{"compound": "ScZr₃N₄", "space_group": "Pm3̄m", "method": "r²SCAN", "plasma frequency [eV]": 7.7, "⟨v_F²⟩^(1/2) [×10⁶ m/s]": 0.98, "spin-summed density of states at the Fermi energy [per eV per atom]": 0.28, "EPC constant λ": 0.60, "λ_tr": 0.80, "energy below which phonons contribute 50% of the transport coupling constant λ_tr [meV]": 28}